Simulation summary

Pu-Pt-Sn compound Pu2Pt2Sn [P4/mbm]
functional: r2SCAN meta-GGA
sizes of spin moments (with spin-orbit coupling, Pu): 4.45 μB

CaSn2GeTe4 [P2/m]
functional: r2SCAN with spin–orbit coupling
valence spin splitting: 0.00 meV
valence spin splitting coefficient α: 0.00 eV Å
conduction split off energy: 0.31 eV
conduction spin splitting: 0.00 meV
conduction spin splitting coefficient α: 0.00 eV Å

baddeleyite (ZrO2), Ge–Y complex (Ge_Zr–Y_Zr)
functional: HSE06 hybrid DFT
remark: the host may rearrange around Ge_Zr–Y_Zr(+1)
transition level above valence band (+1/0): 0.32 eV
transition level below conduction band (+1/0): 4.89 eV

lithium cadmium tin sulfide (Li2CdSnS4) [I-42m]
functional: DFT (PBEsol)
lowest optical phonon at the zone centre (negative if imaginary): 69.88 cm⁻¹
mean electronic relative permittivity: 5.298
long-wavelength refractive index (mean over directions): 2.302
birefringence (extraordinary less ordinary index): -0.092